Computed values

Q: What does r2SCAN+rVV10 give for C₁₂H₁₂N₂ (space group No. 2)?
A: The n(C 2p) per atom summed over filled states is 2.8, the barycentre of the filled part of the C 2p band referenced to the valence band edge Ev is -5.17 eV, the n(H 1s) per atom summed over filled states is 0.7, the barycentre of the filled part of the H 1s band referenced to the valence band edge Ev is -6.17 eV, the n(N 2p) per atom summed over filled states is 3.7 and the barycentre of the filled part of the N 2p band referenced to the valence band edge Ev is -4.52 eV.

Task: estimate the r2SCAN result for Ga₂TiO₅ (space group No. 15).
Answer: n(Ga 4s) per atom summed over filled states 0.5, barycentre of the filled part of the Ga 4s band referenced to the valence band edge Ev -5.74 eV, n(Ga 4p) per atom summed over filled states 0.7, barycentre of the filled part of the Ga 4p band referenced to the valence band edge Ev -3.62 eV, n(Ti 3d) per atom summed over filled states 1.9 and barycentre of the filled part of the Ti 3d band referenced to the valence band edge Ev -3.20 eV

Task: estimate the r2SCAN+rVV10 result for C₆H₄HgN₄S₂ (space group No. 15).
Answer: n(Hg 5d) per atom summed over filled states 9.9, barycentre of the filled part of the Hg 5d band referenced to the valence band edge Ev -5.57 eV, n(C 2p) per atom summed over filled states 2.5, barycentre of the filled part of the C 2p band referenced to the valence band edge Ev -5.24 eV, n(N 2p) per atom summed over filled states 3.6 and barycentre of the filled part of the N 2p band referenced to the valence band edge Ev -3.92 eV

Task: estimate the r2SCAN result for NbV₄Mn₅ (space group No. 123).
Answer: n(Nb 4d) per atom summed over filled states 4.5, occupied Nb 4d band centre relative to EF -1.94 eV, n(V 3d) per atom summed over filled states 3.9, occupied V 3d band centre relative to EF -1.94 eV, n(Mn 3d) per atom summed over filled states 5.8 and occupied Mn 3d band centre relative to EF -2.45 eV

Task: estimate the r2SCAN result for SrEuH₂Br₂ (space group No. 99).
Answer: n(Eu 5d) per atom summed over filled states 1.2, barycentre of the filled part of the Eu 5d band referenced to the valence band edge Ev -4.54 eV, n(Eu 4f) per atom summed over filled states 7.0, barycentre of the filled part of the Eu 4f band referenced to the valence band edge Ev -0.09 eV, n(H 1s) per atom summed over filled states 1.4 and barycentre of the filled part of the H 1s band referenced to the valence band edge Ev -3.91 eV

Task: estimate the r2SCAN result for Tl₂SnF₆ (space group No. 164).
Answer: n(Sn 5p) per atom summed over filled states 0.7, barycentre of the filled part of the Sn 5p band referenced to the valence band edge Ev -3.90 eV, n(F 2p) per atom summed over filled states 5.6 and barycentre of the filled part of the F 2p band referenced to the valence band edge Ev -2.37 eV

Q: What does r2SCAN give for SrAgRhF₆ (space group No. 149)?
A: The n(Ag 4d) per atom summed over filled states is 10, the barycentre of the filled part of the Ag 4d band referenced to the valence band edge Ev is -0.84 eV, the n(Rh 4d) per atom summed over filled states is 7.0, the barycentre of the filled part of the Rh 4d band referenced to the valence band edge Ev is -1.92 eV, the n(F 2p) per atom summed over filled states is 5.6 and the barycentre of the filled part of the F 2p band referenced to the valence band edge Ev is -4.37 eV.

Task: estimate the r2SCAN result for HoZnAsO (space group No. 129).
Answer: n(Ho 5d) per atom summed over filled states 1.4, barycentre of the filled part of the Ho 5d band referenced to the valence band edge Ev -4.71 eV, n(Zn 3d) per atom summed over filled states 10, barycentre of the filled part of the Zn 3d band referenced to the valence band edge Ev -7.59 eV, n(As 4s) per atom summed over filled states 1.7 and barycentre of the filled part of the As 4s band referenced to the valence band edge Ev -10.91 eV

Q: What does r2SCAN+rVV10 give for KH₂ICl₈ (space group No. 2)?
A: The n(K 3p) per atom summed over filled states is 6.0, the barycentre of the filled part of the K 3p band referenced to the valence band edge Ev is -11.71 eV, the n(H 1s) per atom summed over filled states is 0.4, the barycentre of the filled part of the H 1s band referenced to the valence band edge Ev is -5.14 eV, the n(I 5p) per atom summed over filled states is 3.3 and the n(Cl 3p) per atom summed over filled states is 5.4.

Q: What does r2SCAN give for LaAuIn2 (space group Cmcm)?
A: The n(La 5d) per atom summed over filled states is 2.2, the occupied La 5d band centre relative to EF is -2.50 eV, the n(La 4f) per atom summed over filled states is 0.2, the occupied La 4f band centre relative to EF is -1.84 eV, the n(Au 5d) per atom summed over filled states is 9.5 and the occupied Au 5d band centre relative to EF is -5.13 eV.

Q: What does r2SCAN give for La₂Ga₃Si₂ (space group No. 12)?
A: The n(La 5d) per atom summed over filled states is 2.4, the occupied La 5d band centre relative to EF is -2.33 eV, the n(La 4f) per atom summed over filled states is 0.2, the occupied La 4f band centre relative to EF is -1.72 eV, the n(Ga 4s) per atom summed over filled states is 1.2 and the occupied Ga 4s band centre relative to EF is -5.64 eV.

Task: estimate the r2SCAN result for Mn₂Al₃ (space group No. 2).
Answer: n(Mn 3d) per atom summed over filled states 5.8, occupied Mn 3d band centre relative to EF -2.55 eV, n(Al 3p) per atom summed over filled states 2.4 and occupied Al 3p band centre relative to EF -3.97 eV

Q: What does r2SCAN+rVV10 give for C₁₃H₁₄N₄S (space group No. 7)?
A: The n(C 2p) per atom summed over filled states is 2.7, the barycentre of the filled part of the C 2p band referenced to the valence band edge Ev is -5.39 eV, the n(H 1s) per atom summed over filled states is 0.7, the barycentre of the filled part of the H 1s band referenced to the valence band edge Ev is -6.16 eV, the n(N 2p) per atom summed over filled states is 3.5 and the barycentre of the filled part of the N 2p band referenced to the valence band edge Ev is -4.66 eV.

Q: What does r2SCAN give for CaV₂O₆ (space group No. 162)?
A: The n(V 3d) per atom summed over filled states is 2.8, the barycentre of the filled part of the V 3d band referenced to the valence band edge Ev is -3.54 eV, the n(O 2p) per atom summed over filled states is 4.8 and the barycentre of the filled part of the O 2p band referenced to the valence band edge Ev is -2.17 eV.

Q: What does r2SCAN give for Nb₁₂RuAl₃ (space group No. 47)?
A: The n(Nb 4d) per atom summed over filled states is 4.3, the occupied Nb 4d band centre relative to EF is -1.95 eV, the n(Ru 4d) per atom summed over filled states is 7.2, the occupied Ru 4d band centre relative to EF is -2.72 eV, the n(Al 3p) per atom summed over filled states is 2.2 and the occupied Al 3p band centre relative to EF is -2.51 eV.

Q: What does r2SCAN give for La₃AlGe₂ (space group No. 62)?
A: The n(Ge 4s) per atom summed over filled states is 1.3, the occupied Ge 4s band centre relative to EF is -8.31 eV, the n(Ge 4p) per atom summed over filled states is 3.0 and the occupied Ge 4p band centre relative to EF is -2.05 eV.